Simulation summary

At the Boltzmann equation in r2SCAN, with H's mass set to 16 level, PrGeH (Cmcm) (temperature: 300, mass of: H, mass: 16.0) shows a mean width of the phonons, as a share of their frequency, at 300 K by the Boltzmann equation in r2SCAN, with one element's mass changed of 0.99 %, a share of the lattice thermal conductivity that is tunnelling between modes at 300 K by the Boltzmann equation in r2SCAN, with one element's mass changed of 1.35 %, a share of the heat-carrying phonons' scattering that is by four-phonon collisions at 300 K by the Boltzmann equation in r2SCAN, with one element's mass changed of 6.1 % and a free path beyond which half of the heat is carried at 300 K by the Boltzmann equation in r2SCAN, with one element's mass changed of 29.9 nm.